Crystal & Space group & Method & Result \\
\hline
NaPuCl$_6$ & Fm-3m, cubic & r2SCAN+rVV10 & separation of the two highest valence bands in the VBM spin channel 0.00 eV \\
HgCd$_2$O$_3$ & R-3m, rhombohedral & AFQMC on cohesion (with the RPA's size correction) & AFQMC cohesive energy 2.81 eV atom⁻¹; proportion of the cohesion energy arising from correlation effects 62 % \\